Simulation summary

crystal	symmetry	functional	result
orthorhombic CoNiSi₂	Pmn2₁	PET-MAD-S 1.6 (machine-learned potential)	unit cell volume (8 atoms) 93.28 Å³; volume per atom 11.66 Å³
trigonal Ga₃Ni₂	P3̄m1	LDA	cell volume V 65.73 Å³; number of atoms in the cell 5; volume per atom 13.15 Å³
monoclinic AuBr₄Pu	C2/c	r2SCAN+rVV10	unit cell volume (24 atoms) 803.3 Å³; volume per atom 33.47 Å³
triclinic BeCdHg₃Te₅	P1	HSE	volume of the conventional unit cell (10 atoms) 321.6 Å³
tetragonal Al₂AsGaP₂	I4̄m2	PET-OMAD-S (machine-learned potential)	unit-cell volume (Z = 2) 253.5 Å³
wurtzite MgTe	P63mc	r2SCAN+rVV10	unit-cell volume 133.8 Å³; number of formula units Z 2
hexagonal As₄Mo₃Ta	P6̄m2	GGA-PBEsol	volume of the conventional unit cell 129.3 Å³; number of atoms in the cell 8
LiNbO3-type FeO₃Sc	-	r2SCAN+U	volume of the unit cell (hexagonal axes) 326.7 Å³; number of formula units Z 6; volume per atom 10.89 Å³
trigonal Al₃As₂Sb	P3m1	SCAN+rVV10	unit-cell volume 148.8 Å³; number of formula units Z 1
Ta3VC4	Pm-3m	BEEF-vdW	volume of the conventional unit cell 86.33 Å³; number of atoms in the cell 8; volume per atom 10.79 Å³
monoclinic stannic sulfide (SnS₂)	Pc	HSE06+D3	conventional cell volume 535.0 Å³; number of atoms in the cell 24
HfTiIr2Ag2Ga2	P-4m2	GGA-PBEsol	conventional cell volume 125.2 Å³; number of formula units Z 1
tetragonal CdSe₂Zn	P4̄m2	PBE+D3(BJ)	volume of the unit cell 101.2 Å³; number of formula units Z 1
cubic gallium(III) arsenate (GaAsO₄)	F4̄3m	PET-OMAD-S (machine-learned potential)	cell volume V 524.8 Å³; number of atoms in the cell 24
cubic RuTa₂W	Fm3̄m	r²SCAN	unit-cell volume (16 atoms) 259.5 Å³
platinum (Pt)	-	r²SCAN	cell volume V (4 atoms) 61.30 Å³
orthorhombic O₆PbSnSrTi	Pmm2	MACE-MPA-0 (machine-learned potential)	conventional cell volume (Z = 1) 134.4 Å³; volume per atom 13.44 Å³
Sb3Te	R-3m	r2SCAN+rVV10	conventional cell volume (hexagonal axes, Z = 3) 358.2 Å³
rhombohedral AcAuTe₃Tl₂	R3m	r2SCAN+rVV10	unit cell volume (hexagonal axes, 21 atoms) 737.3 Å³
Ti2Cu3	P4/nmm	GGA-PBE	volume of the conventional unit cell (Z = 2) 139.1 Å³; volume per atom 13.91 Å³
Li3Ag	Fm-3m	GGA-PBE	unit cell volume (Z = 4) 271.2 Å³; volume per atom 16.95 Å³
monoclinic KS₂Sb	C2/c	GGA-PBEsol	unit cell volume 463.5 Å³; number of atoms in the cell 16
orthorhombic BiCl₂CuSe	Cmcm	rev-vdW-DF2	unit cell volume 459.9 Å³; number of atoms in the cell 20
monoclinic Ca₃La₂	C2/m	PET-MAD-S 1.6 (machine-learned potential)	unit cell volume 401.7 Å³; number of atoms in the cell 10